Task: estimate the GFN1-xTB (tight binding) result for ZB gallium arsenide.
Answer: volume of the unit cell (Z = 4) 193.1 Å³